Simulation summary

Q: What does r2SCAN+D4 give for AgBiS2 in Pnnm, no. 58?
A: The mass per unit volume is 6.76 g/cm³ and the energy relative to the most stable decomposition products is 37 meV/atom.
In the lab, AgBiS2 (matildite, P-3m1) shows a density of 7.07 g/cm³.

Q: What does r²SCAN give for Re2BeB in Cmcm, no. 63?
A: The mass per unit volume is 15.18 g/cm³, the cohesive energy E_c is 6.45 eV/atom and the total DOS at the Fermi energy is 0.37 per eV per atom.

Task: estimate the r²SCAN result for Ta3W4Mo2As in P4/nmm, no. 129.
Answer: mass per unit volume 15.63 g/cm³, cohesive energy E_c 7.16 eV/atom and total DOS at the Fermi energy 0.35 per eV per atom

Task: estimate the GGA-PBE result for W3B in Pnma, no. 62.
Answer: mass per unit volume 17.30 g/cm³, energy relative to the most stable decomposition products 80 meV/atom, cohesive energy E_c 7.98 eV/atom and total DOS at the Fermi energy 0.51 per eV per atom

Task: estimate the GGA-PBE result for breithauptite (NiSb) in P63/mmc, no. 194.
Answer: mass per unit volume 8.49 g/cm³, cohesive energy E_c 3.98 eV/atom and total DOS at the Fermi energy 0.55 per eV per atom
In experiments on NiSb (P63/mmc), the density is 8.639 g/cm³ (breithauptite, X-ray density).

Q: What does r²SCAN give for Cs2Pd3TlS2 in P-3m1, no. 164?
A: The mass per unit volume is 5.76 g/cm³, the energy relative to the most stable decomposition products is 104 meV/atom, the cohesive energy E_c is 3.36 eV/atom and the total DOS at the Fermi energy is 0.26 per eV per atom.

Task: estimate the r²SCAN result for Li2ThTeO6 in P21, no. 4.
Answer: mass per unit volume 6.11 g/cm³, energy relative to the most stable decomposition products 55 meV/atom and cohesive energy E_c 5.22 eV/atom

Q: What does r2SCAN+U give for K2Fe6O11 in P1, no. 1?
A: The mass per unit volume is 3.60 g/cm³ and the energy relative to the most stable decomposition products is 157 meV/atom.